Calculated properties

[r2SCAN] amorphous Si40As20Se40 (remark: a learned potential made the glass): static relative permittivity = 8.484